Computed values

La2GaSi3 [Pmm2, no. 25]
functional: mBEEF
volume of the unit cell (6 atoms): 130.2 Å³

TiBi2 [I4/mcm, no. 140]
functional: r2SCAN
volume of the unit cell: 293.2 Å³
number of formula units Z: 4